GGA-PBE gives NbTa3O10 [Pm] a cell volume V of 197.7 Å³ and a number of formula units Z of 1.
GGA-PBEsol gives SnGe4SSe4 [C2/m] a unit cell volume of 439.8 Å³, a number of formula units Z of 2 and a volume per atom of 21.99 Å³.
GGA-PBEsol gives VCoO4 [C2/m] a volume of the conventional unit cell (Z = 4) of 250.6 Å³.
r²SCAN gives LiMn4N4 [I4/m] a volume of the conventional unit cell of 187.7 Å³ and a number of formula units Z of 2.
HSE06+D3 gives PtTiS4 [P-3m1] a volume of the unit cell (12 atoms) of 232.5 Å³.
r²SCAN gives LuRb3Br6 [R-3] a unit cell volume (hexagonal axes, 30 atoms) of 1208 Å³ and a volume per atom of 40.27 Å³.
PBE+U gives Na2CoFeF7 [Imma] a unit cell volume (Z = 4) of 585.6 Å³.
PBE+D3(BJ) gives Zn2PCl [P3m1] a volume of the conventional unit cell of 88.81 Å³ and a number of atoms in the cell of 4.
GGA-PBEsol predicts that BeSO4 [I-4] has a unit-cell volume (12 atoms) of 142.5 Å³.
GGA-PBE gives CuSiNS [Pca2_1] a unit-cell volume of 247.7 Å³ and a number of atoms in the cell of 16.
HSE gives Nb3YO6 [R32] a conventional cell volume (hexagonal axes) of 378.6 Å³ and a number of atoms in the cell of 30.
PET-OMAD-S (machine-learned potential) predicts that Ga5PSb4 [R3m] has a volume of the unit cell (hexagonal axes, 30 atoms) of 802.0 Å³ and a volume per atom of 26.73 Å³.
mBEEF predicts that HfAc2N2S2 [I4/mmm] has a unit-cell volume of 278.7 Å³, a number of atoms in the cell of 14 and a volume per atom of 19.90 Å³.
r²SCAN gives ordered Cd0.6Hg0.4S [I-4m2] a unit-cell volume (20 atoms) of 513.0 Å³ and a volume per atom of 25.65 Å³.
HSE06+D3 predicts that C40 CrSi2 has a conventional cell volume of 98.82 Å³, a number of formula units Z of 3 and a volume per atom of 10.98 Å³.
PET-MAD-S 1.6 (machine-learned potential) gives Nb4AuSiC2 [P-6m2] a volume of the unit cell (Z = 1) of 115.1 Å³.
PET-OMat-S+D3(BJ) (machine-learned potential) gives rhombohedral WS2 a unit-cell volume (hexagonal axes, Z = 3) of 158.6 Å³.
HSE gives Ba2ZnSeO6 [Fm-3m] a volume of the unit cell (Z = 4) of 504.1 Å³.
r²SCAN predicts that Cd3S2Se [P-4m2] has a cell volume V (12 atoms) of 318.0 Å³ and a volume per atom of 26.50 Å³.
SevenNet-l3i5+D3(BJ) (machine-learned potential) gives ScGaAl2N4 [Cm] a unit cell volume of 186.1 Å³ and a number of atoms in the cell of 16.
r²SCAN gives SnCrNaS4 [Pm] a unit cell volume (7 atoms) of 155.0 Å³.
GGA-PBEsol gives ordered CdTe0.5Se0.5 [P-4m2] a cell volume of 124.6 Å³ and a number of atoms in the cell of 4.
revTPSS gives L21 TiCo2Si a conventional cell volume of 184.0 Å³ and a number of formula units Z of 4.
r²SCAN predicts that Pd has a cell volume V of 59.73 Å³ and a number of atoms in the cell of 4.